Crystal & Symmetry & Case & measured & Theory & Remark & Onset of strong absorption (10 per μm) [eV] & Reflectance at 589 nm [%] & Refractive index at 589 nm & Extinction coefficient at 589 nm & Refractive index at 193 nm & Extinction coefficient at 193 nm \\
\hline
SrAg2GeO4 & I222 & - & - & mBEEF & - & 3.259 & 14.05 & 2.191 & 0.119 & 1.687 & 0.847 \\
Te2O2SeS & Pm & -1% biaxial strain in the (001) plane & - & rev-vdW-DF2 & doubtful: it relaxed to a cell whose proportions differ from the given one's by over 8% & 1.873 & 46.89 & 5.053 & 1.191 & 1.051 & 1.502 \\
Ta$_3$SBr$_7$ & Cm, no. 8 & uniaxially strained by +3% along [010], zero transverse strain & - & HSE06+D3(BJ) & - & 1.744 & 14.32 & 2.202 & 0.168 & 2.395 & 0.865 \\
Na5InF8 & R-3m & started as C2/m & - & DFT (r2SCAN) & - & 7.404 & 2.055 & 1.335 & 0.000 & 1.467 & 0.068 \\
zinc silicon diphosphide & Pna2$_1$, no. 33 & uniaxially strained by +1.5% along [100], zero transverse strain & unstrained ZnSiP2 (I-42d): refractive index 3.31 (at 600 nm, in the basal plane, 300 K) & DFT (r2SCAN) & - & 2.924 & 30.95 & 3.507 & 0.002 & 1.707 & 2.711 \\
silver tetracyanoborate & P$\bar{4}$3m, no. 215 & - & - & DFT (r2SCAN) & - & 4.570 & 6.597 & 1.691 & 0.000 & 1.595 & 0.006 \\
AgSnTlS$_3$ & Cmcm, no. 63 & - & - & MS-B86bl & - & 1.582 & 37.95 & 4.097 & 0.658 & 1.523 & 1.574 \\
K$_2$Ag$_2$TiSe$_4$ & C222, no. 21 & - & - & DFT (r2SCAN) & - & 2.340 & 24.87 & 2.978 & 0.174 & 2.008 & 1.073 \\
BiSbNb$_2$O$_8$ & Cm, no. 8 & superlattice, 1/1 stacking & - & DFT (r2SCAN) & - & 3.632 & 20.08 & 2.624 & 0.000 & 2.051 & 1.765 \\
YGeTaO6 & P312 & - & - & DFT (r2SCAN) & - & 4.693 & 12.58 & 2.099 & 0.000 & 2.051 & 0.753 \\
MgZn7S7Se & P3m1 & - & - & B3PW91 & - & 4.754 & 15.50 & 2.299 & 0.000 & 2.963 & 0.956 \\
CdH$_2$F$_4$ & Fddd, no. 70 & - & - & DFT-PBEsol & - & 5.872 & 4.230 & 1.518 & 0.000 & 1.724 & 0.246 \\
Zn$_3$S$_2$Se & P6$_3$mc, no. 186 & external pressure of 2 GPa & - & SCAN & - & 3.962 & 19.48 & 2.580 & 0.001 & 2.743 & 1.969 \\
InWN$_3$ & Pmc2$_1$, no. 26 & - & - & SG4 & - & 1.884 & 43.24 & 4.640 & 0.942 & 2.190 & 1.886 \\
BaPb$_2$Te$_3$ & P$\bar{3}$m1, no. 164 & -1% (0001) biaxial strain & - & DD-r2SCANH & - & 2.414 & 38.87 & 4.310 & 0.068 & 0.922 & 1.222 \\
lead diphosphate & C2/m, no. 12 & - & - & mBJ & - & 5.536 & 7.464 & 1.752 & 0.000 & 2.221 & 0.426 \\